compound	space group	case	theory	remark	result	lab value
trigonal sodium hexafluorotitanate (Na2TiF6)	P-31m	cell parameters taken from Na2ZrF6	HSE06+BSE	-	binding energy of the lowest direct exciton 4.004 eV; energy of the lowest bright exciton 4.167 eV; refractive index at 589 nm with excitons 1.578	unstrained Na2TiF6 (hexagonal, P321): refractive index 1.412 (at 589 nm, along c)
tetragonal Be1 C1 N2	I-42d	under an applied pressure of 6 GPa	G0W0+BSE	-	binding energy of the lowest direct exciton 1.019 eV; energy of the lowest bright exciton 5.835 eV; refractive index at 589 nm with excitons 1.962	-
monoclinic lutetium pyrosilicate (Lu2Si2O7)	C2/m	strained +1.12% in shear between [001] and [010]	HSE06+BSE	doubtful	binding energy of the lowest direct exciton 1.012 eV; energy of the lowest bright exciton 5.494 eV; refractive index at 589 nm with excitons 1.844	Lu2Si2O7 (C2/m): refractive index 1.74 (Ce-doped)
rhombohedral Al1 In1 La2 O6	R-3	cell parameters taken from La2ScAlO6	G0W0+BSE	doubtful	binding energy of the lowest direct exciton 0.578 eV; energy of the lowest bright exciton 6.187 eV; onset of strong absorption (10 per μm) 6.027 eV; reflectance at 589 nm 12.62 %; refractive index at 589 nm 2.102	-
monoclinic Cl4 Cs1 K2 Tl1	P2/m	(010) plane strained biaxially by +1.5%	HSE06+BSE	-	binding energy of the lowest direct exciton 1.163 eV; energy of the lowest bright exciton 3.860 eV; onset of strong absorption (10 per μm) 3.735 eV; reflectance at 589 nm 9.939 %; refractive index at 589 nm 1.921	-
tetragonal Be1 Cu2 F4	I-42m	-	HSE06+BSE	-	binding energy of the lowest direct exciton 0.867 eV	-
trigonal aluminium sulfide (Al2S3)	P3m1	-	HSE06+BSE	-	binding energy of the lowest direct exciton 0.335 eV; refractive index at 589 nm with excitons 2.500	-
trigonal Cl6 Cs2 In1 Li1	P-3m1	-	HSE06+BSE	-	binding energy of the lowest direct exciton 1.363 eV; energy of the lowest bright exciton 4.148 eV; refractive index at 589 nm with excitons 1.813	-
SrGeSeO6	P312	-	G0W0+BSE	-	binding energy of the lowest direct exciton 1.524 eV; energy of the lowest bright exciton 4.962 eV; refractive index at 589 nm with excitons 1.832	-
CuCrO2	P63/mmc	spins parallel	HSE06+BSE	-	binding energy of the lowest direct exciton 1.103 eV	-